According to r²SCAN, Sr3Zn2Ge4 (C2/m) has an absorptive part of the interband relative permittivity at 0.5 eV of 4.9, an absorptive part of the interband relative permittivity at 0.75 eV of 9.9, an absorptive part of the interband relative permittivity at 1 eV of 17, an absorptive part of the interband relative permittivity at 1.25 eV of 16, an absorptive part of the interband relative permittivity at 1.5 eV of 13 and an absorptive part of the interband relative permittivity at 2 eV of 15.

At the r²SCAN level, Pt5Cu2Ga (Pbam) shows an absorptive part of the interband relative permittivity at 0.5 eV of 120, an absorptive part of the interband relative permittivity at 0.75 eV of 90, an absorptive part of the interband relative permittivity at 1 eV of 64, an absorptive part of the interband relative permittivity at 1.25 eV of 43, an absorptive part of the interband relative permittivity at 1.5 eV of 33 and an absorptive part of the interband relative permittivity at 2 eV of 20.

According to r²SCAN, antiperovskite Co3SnC has an absorptive part of the interband relative permittivity at 3 eV of 10 and an absorptive part of the interband relative permittivity at 5 eV of 18.

At the r²SCAN level, LaPd4Cu (P-6m2, no. 187) shows an absorptive part of the interband relative permittivity at 0.5 eV of 33, an absorptive part of the interband relative permittivity at 0.75 eV of 26, an absorptive part of the interband relative permittivity at 1 eV of 25, an absorptive part of the interband relative permittivity at 1.25 eV of 36, an absorptive part of the interband relative permittivity at 1.5 eV of 31 and an absorptive part of the interband relative permittivity at 2 eV of 26.